Computed values

Within r2SCAN+U, monoclinic FeAg3Cl2F6 (C2/m, no. 12) is found to have a states at the Fermi level per eV per atom of its element (Ag 4d) of 0.39, a states at the Fermi level per eV per atom of its element (Fe 3d) of 0.018, a states at the Fermi level per eV per atom of its element (Cl 3p) of 0.34 and a states at the Fermi level per eV per atom of its element (F 2p) of 0.072. hexagonal Ir3ErB2 (P6/mmm, no. 191) was studied in r2SCAN, where its states at the Fermi level per eV per atom of its element (Er 5d) equals 0.19, its states at the Fermi level per eV per atom of its element (Ir 5d) equals 0.36 and its states at the Fermi level per eV per atom of its element (B 2p) equals 0.14. Within r2SCAN, tetragonal Ni3Hf2Sc (P4/mmm, no. 123) is found to have a states at the Fermi level per eV per atom of its element (Sc 3d) of 0.62, a states at the Fermi level per eV per atom of its element (Hf 5d) of 0.62 and a states at the Fermi level per eV per atom of its element (Ni 3d) of 0.42. Hf2RuRh (Fm-3m) was studied in r2SCAN, where its states at the Fermi level per eV per atom of its element (Hf 5d) equals 0.58, its states at the Fermi level per eV per atom of its element (Ru 4d) equals 0.54 and its states at the Fermi level per eV per atom of its element (Rh 4d) equals 0.91. monoclinic Ag3GeBr2F6 (C2/m, no. 12) was studied in r2SCAN, where its states at the Fermi level per eV per atom of its element (Ag 4d) equals 0.75, its states at the Fermi level per eV per atom of its element (Ge 4s) equals 0.002, its states at the Fermi level per eV per atom of its element (Ge 4p) equals 0.008, its states at the Fermi level per eV per atom of its element (Br 4p) equals 1.06 and its states at the Fermi level per eV per atom of its element (F 2p) equals 0.066. Within r2SCAN, PrSi2 (I41/amd) is found to have a states at the Fermi level per eV per atom of its element (Pr 5d) of 0.55 and a states at the Fermi level per eV per atom of its element (Si 3p) of 0.23. rhombohedral Pt3MgB (R-3m, no. 166) was studied in r2SCAN, where its states at the Fermi level per eV per atom of its element (Pt 5d) equals 0.15 and its states at the Fermi level per eV per atom of its element (B 2p) equals 0.18. orthorhombic Ta3SiN (Cmcm, no. 63) was studied in r2SCAN, where its states at the Fermi level per eV per atom of its element (Ta 5d) equals 0.45, its states at the Fermi level per eV per atom of its element (Si 3p) equals 0.086 and its states at the Fermi level per eV per atom of its element (N 2p) equals 0.11. Within r2SCAN+rVV10, monoclinic PdCa3Sb3 (C2/m, no. 12) is found to have a states at the Fermi level per eV per atom of its element (Ca 3d) of 0.26, a states at the Fermi level per eV per atom of its element (Pd 4d) of 0.26, a states at the Fermi level per eV per atom of its element (Sb 5s) of 0.035 and a states at the Fermi level per eV per atom of its element (Sb 5p) of 0.45. monoclinic Y6TeSe3S2 (C2/m, no. 12) was studied in r2SCAN, where its states at the Fermi level per eV per atom of its element (Y 4d) equals 0.74, its states at the Fermi level per eV per atom of its element (Te 5s) equals 0.005, its states at the Fermi level per eV per atom of its element (Te 5p) equals 0.065, its states at the Fermi level per eV per atom of its element (Se 4p) equals 0.077 and its states at the Fermi level per eV per atom of its element (S 3p) equals 0.065. Within r2SCAN, La6Al2O (Fm-3m) is found to have a states at the Fermi level per eV per atom of its element (La 5d) of 0.95, a states at the Fermi level per eV per atom of its element (La 4f) of 0.11, a states at the Fermi level per eV per atom of its element (Al 3p) of 0.25 and a states at the Fermi level per eV per atom of its element (O 2p) of 0.082. Within r2SCAN, monoclinic Sn3PtY3 (C2/m, no. 12) is found to have a states at the Fermi level per eV per atom of its element (Y 4d) of 0.76, a states at the Fermi level per eV per atom of its element (Pt 5d) of 0.22, a states at the Fermi level per eV per atom of its element (Sn 5s) of 0.018 and a states at the Fermi level per eV per atom of its element (Sn 5p) of 0.31.